DFT results

r2SCAN+U run on Pb5Ti5O14 (space group P1) finished: total magnetic moment per formula unit = 0.00 μB
r2SCAN+rVV10 run on SbB2O2F5 (space group #1) finished: total magnetic moment per formula unit = 0.00 μB
r2SCAN+U run on K4U3MoO12 (space group I4/mmm) finished: total magnetic moment per formula unit = 4.0 μB
DFT-r2SCAN run on Ag3Co (space group #139) (remark: not the ground state) finished: total magnetic moment per formula unit = 1.99 μB
DFT-HSE06 run on Bi2Zn3O6 (space group #217) finished: total magnetic moment per formula unit = 0.00 μB
r2SCAN+rVV10 run on GdIBr (space group #186) finished: total magnetic moment per formula unit = 0.00 μB
PBE+U run on Ba3ScFeO6 (space group #167) finished: total magnetic moment per formula unit = 0.00 μB
DFT-r2SCAN run on Zn3In2Ge3N8 (space group Pc) finished: total magnetic moment per formula unit = 0.00 μB
r2SCAN+rVV10 run on CsBePuS3 (space group P21/m) finished: total magnetic moment per formula unit = 5.00 μB
DFT-r2SCAN run on FeNi3 (space group I4/mmm) finished: total magnetic moment per formula unit = 5.16 μB
DFT-r2SCAN run on LuCl2 (space group #136) finished: total magnetic moment per formula unit = 0.00 μB
DFT-r2SCAN run on GeTaN3 (space group #12) finished: total magnetic moment per formula unit = 0.00 μB